Gd2Y2O4TeCl2 [I4/mmm] | r2SCAN | bulk modulus B0: 85 GPa